Computed values

## monoclinic CaZnF4 (calcium zinc fluoride) in P2_1/c
r2SCAN results
Zn quadrupolar coupling constant C_Q (absolute value): 16.4 MHz
highest ν_NQR(Zn): 4.39 MHz

## KLi2BO3 in Pnma, electrons
r2SCAN + spin-orbit coupling results
300 K Seebeck coefficient when doped to 1e+18 carriers per cubic centimeter: -423 μV/K
300 K Seebeck coefficient when doped to 1e+19 carriers per cubic centimeter: -231 μV/K
300 K Seebeck coefficient when doped to 1e+20 carriers per cubic centimeter: -78 μV/K

## tetragonal Ti2Ni2GaSb (titanium nickel gallium antimonide) in I-42d
r2SCAN results
shear modulus μ: 82.2 GPa
E-modulus: 207 GPa
Poisson's ratio ν: 0.26
calculated density: 6.97 g/cm³
bulk modulus under hydrostatic loading: 143 GPa
universal anisotropy factor A_U: 0.00

## tetragonal intermetallic NiCuGa2 in I-4m2
HSE06 results
lowest zone-centre optic mode frequency (negative when imaginary): 124.0 cm-1

## a-In2O3-GeO2 (molar ratio 55:45)
r2SCAN+rVV10 results
remark: a learned potential made the glass
mass density (ρ): 6.21 g/cm³

## orthorhombic ZnCoSnO4 (zinc cobalt tin oxide) in Imma
r2SCAN+U shifted to the HSE06 gap results
long-wavelength refractive index: 1.97
high-frequency dielectric constant: 3.87
refractive index n (λ = 589 nm): 2.02
birefringence in the long-wavelength limit: 0.043
Δn(589 nm): 0.046
energy at which direct absorption first reaches 1 per micrometre: 3.61 eV

## monoclinic Ag2HgSnTe3S in Cm
r2SCAN+rVV10 results
calculated band gap: 0.18 eV

## tetragonal intermetallic TiAgAu in P4/nmm
r2SCAN results
free-carrier plasma frequency: 4.23 eV
r.m.s. Fermi speed: 5.02 ×10⁵ m/s
λ × ρ_0: 14.8 ×10⁻¹⁶ Ω m²
lowest Drude plasma frequency: 2.90 eV
ħω_p (max): 4.76 eV
best-axis ρλ: 11.9 ×10⁻¹⁶ Ω m²

## tetragonal intermetallic LuTaOs4Sn2 in P4/mmm
r2SCAN results
calculated density: 16.78 g/cm³
energy relative to competing phases: 129 meV/atom
atomisation energy per atom: 6.57 eV atom⁻¹
density of states at the Fermi energy: 0.01 per eV per atom

## tetragonal intermetallic Pt5CoAl4 in P4/mmm
LDA results
magnetization M: 0.18 μ_B/atom

## inverse spinel NiGa2O4 in P4_122
HSE06 results
E_f: -1.87 eV atom⁻¹

## trigonal MgGeWO6 in P-31c
HSE06 results
calculated band gap: 3.92 eV

## monoclinic La2SiO5 in C2/c, holes in the valence band
r2SCAN + spin-orbit coupling results
300 K Seebeck coefficient when doped to 1e+18 carriers per cubic centimeter: 645 μV/K
300 K Seebeck coefficient when doped to 1e+19 carriers per cubic centimeter: 447 μV/K
300 K Seebeck coefficient when doped to 1e+20 carriers per cubic centimeter: 253 μV/K
300 K Seebeck coefficient when doped to 1e+21 carriers per cubic centimeter: 77 μV/K

## orthorhombic intermetallic Y2NiCu(011) in Amm2, outermost layer a half-occupied layer of Y, subsurface Cu
r2SCAN results
work function: 3.07 eV

## rhombohedral intermetallic U2Ru3Be in R-3m
r2SCAN results
ε_2 at 633 nm: 40

## monoclinic Ge2SiSe6 in C2/c
r2SCAN+rVV10 results
per-atom electron population of the occupied Ge(4s) states: 1.3
occupied Ge 4s band center relative to the valence band maximum: -9.64 eV
per-atom electron population of the occupied Ge(4p) states: 2.3
per-atom electron population of the occupied Si(3p) states: 2.3
per-atom electron population of the occupied Se(4p) states: 4.4
occupied Se 4p band center relative to the valence band maximum: -2.43 eV